Sb$_{2}$AsS$_{2}$ (C2/m) was studied in r2SCAN+rVV10 with HSE06 band edges (remark: only lower bounds), where its n type limit below conduction band equals 0.12 eV. ScIrGa5 (P4/mmm) was studied in PET-OMat-S (machine-learned potential), where its elastic constant C44 equals 45.00 GPa, its Poisson's ratio (Hill average) equals 0.310, its longitudinal speed of sound in a polycrystal equals 4.308 km/s, its transverse speed of sound in a polycrystal equals 2.261 km/s and its elastic Debye temperature equals 289.7 K. Ca$_{10}$Ge$_{16}$B$_{6}$O$_{51}$ (Pba2) was studied in LAK, where its volume equals 11.6 Å³/atom. a-Al$_{2}$O$_{3}$–CaO (39.9 mol% Al$_{2}$O$_{3}$, 60.1 mol% CaO) was studied in r2SCAN+rVV10 (remark: a learned potential made the glass; this method failed its lab check; its conductivities tend to be low), where its Allen-Feldman thermal conductivity (600 K) equals 1.25 W/(m K).